First-principles data

With vdW-DF3-opt2, we obtain for Ba2SrAg (P4mm) a volume of the unit cell (Z = 1) of 172.4 Å³ and a volume per atom of 43.11 Å³.

With PET-MAD-S 1.6 (machine-learned potential), we obtain for ordered In0.5Ga0.5P0.25Sb0.75 (P3m1) a volume of the unit cell (8 atoms) of 236.0 Å³.

Calculations on GaBAs2 (P3m1) with PBE+D3 yield a volume of the unit cell (8 atoms) of 147.6 Å³.

Calculations on Zn2Cd2TeSe2S (P2) with Stillinger-Weber (force field) yield a volume of the unit cell of 206.9 Å³ and a number of formula units Z of 1.